Computed values

DD-RSH-CAM with spin-orbit coupling gives GeSi3 in P-4m2 a calculated excess of the least direct gap over the band gap by DD-RSH-CAM of 0.25 eV.
DD-RSH-CAM with spin-orbit coupling predicts that CuCdAlTe3 in Cm has a calculated excess of the least direct gap over the band gap by DD-RSH-CAM of 0.00 eV.
DD-RSH-CAM with spin-orbit coupling predicts that AgCdBS3 in Cc has a calculated excess of the least direct gap over the band gap by DD-RSH-CAM of 0.15 eV.
DD-RSH-CAM with spin-orbit coupling gives MgCd4Ge2Te4Se3 in P3m1 a calculated excess of the least direct gap over the band gap by DD-RSH-CAM of 0.06 eV.
DD-RSH-CAM with spin-orbit coupling gives Na2Cd3Cl8 in R-3m a calculated excess of the least direct gap over the band gap by DD-RSH-CAM of 0.00 eV.
DD-RSH-CAM with spin-orbit coupling predicts that Sr2PaP3 in C2/m has a calculated excess of the least direct gap over the band gap by DD-RSH-CAM of 0.06 eV.
DD-RSH-CAM with spin-orbit coupling gives Cu2MgSnS4 in I-42m a calculated excess of the least direct gap over the band gap by DD-RSH-CAM of 0.00 eV.